vdW-DF-C09 gives AsF4 [P1] (remark: doubtful) a direction-averaged hole mass mh (harmonic mean) of 5.504 mₑ.

PBEsol gives Sr_Ba in BaNi3 [P63/mmc] (1 in 8) a density of states within about 0.4 eV of the Fermi energy of 1.177 states/eV per atom.

r2SCAN predicts that CaAu4In2Al [R-3m] has a calculated energy band gap of 0.0 eV.

r2SCAN gives the NbRhSb (100) surface [F-43m] (outermost layer NbSb, subsurface Rh) a workfunction of 4.1 eV.